AgCuIn2Se4 (space group No. 82), free holes | r2SCAN+SOC (remark: The undoped crystal's own electrons and holes change the coefficient by 10 μV/K or more up to 10¹⁸ per cm³ at 300 K, up to 10¹⁹ at 600 K and up to 10²⁰ at 900 K, and the second set's often at heavier doping and lower temperature too. Those values, of which some even have their sign reversed, hang on the gap, and on giving electrons and holes the same relaxation time. r2SCAN usually makes a gap too narrow. HSE06 gives these bands a gap of 0.77 eV) | peak τ-scaled power factor σS²/τ at 300 K: 13 ×10¹⁰ W/(m K² s) | peak τ-scaled power factor σS²/τ at 600 K: 37 ×10¹⁰ W/(m K² s) | peak τ-scaled power factor σS²/τ at 900 K: 56 ×10¹⁰ W/(m K² s)
Cd2MgS3 (space group No. 186) | SCAN+rVV10 (remark: doubtful: it includes the strain energy of another functional's geometry) | formation energy per atom: -1.09 eV/atom
Ca2MnAs2 (space group Cmc21), at 600 K | DFT (r2SCAN) | lattice thermal conductivity along the a axis within a single 100 nm grain: 1.6 W/m-K | lattice thermal conductivity along the b axis within a single 100 nm grain: 0.97 W/m-K | κL along c in a single 100 nm grain: 1.3 W/m-K
cubic antiperovskite Ca3BiN, substitutional C on the Bi site | r2SCAN with HSE06 band edges | E(0/1-) - E_VBM: 0.30 eV | E_CBM - E(0/1-): 0.75 eV
dihafnium sulfide (Hf2S) (space group No. 194) | PET-OMAD-S (machine-learned potential) | volume: 18.9 Å³ per atom
La4PtAgAu2 (space group No. 166) | DFT (r2SCAN) | formation energy per atom: -0.79 eV/atom
In2Al2PSb3 (space group No. 25) | DFT (PBEsol) | bulk modulus B: 53 GPa
Cs2ReBr6 (space group No. 225) | r2SCAN+rVV10 | Br quadrupolar coupling magnitude: 239 MHz | highest zero-field quadrupole resonance frequency of the Br nuclei: 120 MHz
SrAg2CoF8 (space group No. 1) | r2SCAN+U shifted to the HSE06 gap | theoretical absorption edge offset above Eg: 0.02 eV | direct absorption onset at α = 10 μm⁻¹: 2.22 eV | α at 589 nm (direct transitions only): 0.00 per μm | maximum theoretical PV efficiency for a 0.5-micrometer-thick absorber (direct absorption only): 18.6 %
GaTaCl6 (space group No. 148) | hybrid DFT (HSE06) | theoretical Eg (direct): 2.55 eV | theoretical E_gap with SO coupling: 2.43 eV | theoretical Eg^dir (with SOC): 2.51 eV
WRuNi2 (space group P4/mmm) | PET-OMat-S (machine-learned potential) | Debye temperature ΘD from the average sound velocity: 409.9 K
SnPbGe10S2Se10 (space group Cm) | PET-OMAD-S (machine-learned potential) | formation energy per atom: -0.28 eV/atom
CdSnAsP (space group No. 24), free holes | r2SCAN+SOC (remark: The undoped crystal's own electrons and holes change the coefficient by 10 μV/K or more up to 10¹⁸ per cm³ at 600 K and up to 10¹⁹ at 900 K, and the second set's often at heavier doping and lower temperature too. Those values, of which some even have their sign reversed, hang on the gap, and on giving electrons and holes the same relaxation time. r2SCAN usually makes a gap too narrow. HSE06 gives these bands a gap of 0.75 eV) | Seebeck coefficient S at T = 900 K and doping concentration 1e+18 cm⁻³: -66 μV K⁻¹ | Seebeck coefficient S at T = 900 K and doping concentration 1e+19 cm⁻³: 388 μV K⁻¹ | Seebeck coefficient S at T = 900 K and doping concentration 1e+20 cm⁻³: 271 μV K⁻¹ | Seebeck coefficient S at T = 900 K and doping concentration 1e+21 cm⁻³: 119 μV K⁻¹
WAg (space group Pm-3m), at 6 GPa | PBEsol+SOC | electronic density of states near the Fermi level (within about 0.2 eV): 1.186 states/eV per atom | Fermi velocity averaged over the Fermi surface: 3.559 10⁵ m/s
BaMgAgGa (space group No. 160), neutral native Ba interstitial, calculated in a cell of 32 atoms | DFT (PBEsol) | maximum atomic displacement in the host lattice: 3.988 Å
Ti6PtPb (space group No. 53) | DFT (r2SCAN) | theoretical band gap: 0.00 eV
Co2MnSi(111) [Fm-3m] on top of InSe(0001) [P6_3/mmc] | r2SCAN+rVV10 with HSE06 band edges (remark: this method failed a lab check: a barrier's change between two metals on one substrate) | n-type Schottky barrier height: 0.77 eV | p-type Schottky barrier height: 0.35 eV
CdZnSn2Sb4 (space group No. 82) | r2SCAN+rVV10 (remark: may be too low, without LO-TO splitting) | phonon cutoff frequency: 194 cm^-1
C4H4N2O10V4Zn (space group Cmcm) | r2SCAN+rVV10 | volume magnetization μ0M: 0.083 T
beta-gallium(II) sulfide, missing S atom, in the growth regime where the defect forms most readily | r2SCAN+rVV10 with HSE06 band edges | defect formation energy ΔHD,q (q = +2, EF = EV): 2.23 eV | defect formation energy ΔHD,q (q = +1, EF = EV): 1.83 eV | defect formation energy ΔHD,q (q = 0, EF = EV): 1.59 eV | defect formation energy ΔHD,q (q = -1, EF = EV): 3.23 eV | defect formation energy ΔHD,q (q = -2, EF = EV): 5.29 eV
SnP2N4 (110) (space group No. 35), outermost layer half a plane of Sn2N4, subsurface 2 N and, on the other side, outermost layer half a plane of Sn2N4, subsurface 2 P | DFT (r2SCAN) | mean specific surface energy: 1.49 J/m² | E − E_VBM of occupied surface states: 0.18 eV | unoccupied surface-state position below the conduction band edge: 1.38 eV | half the trace of the mean surface stress tensor (tensile positive): -0.2 N/m
Fm-3m Au(100) on P4/nmm BaHfN2(001) | r2SCAN+rVV10 (remark: this method failed a lab check: work of separation) | work of separation per unit area: 0.995 J/m²
LaY2PdPt2Sn3 (space group No. 38) | DFT (r2SCAN) | imaginary part of the interband dielectric function at 0.5 eV: 27 | imaginary part of the interband dielectric function at 0.75 eV: 19 | imaginary part of the interband dielectric function at 1 eV: 32 | imaginary part of the interband dielectric function at 1.25 eV: 27 | imaginary part of the interband dielectric function at 1.5 eV: 29 | imaginary part of the interband dielectric function at 2 eV: 21
La3NiAl5 (space group No. 189), substitutional Sn on the Al site (6-fold site), Sn doping level: 10% | hybrid DFT (HSE06) | electronic density of states near the Fermi level (within about 0.4 eV): 0.404 states/eV per atom